Simulation summary

compound & space group & functional & result \\
\hline
Mg3(AsO4)2 & Cmce & DFT-r2SCAN & r2SCAN gap without SOC 3.84 eV \\
orthorhombic Sc$_{3}$ZrCo$_{2}$ & Pmc2$_{1}$ & DFT-r2SCAN & ⟨ε$_{2}$^inter⟩ (800–2500 nm) 34 \\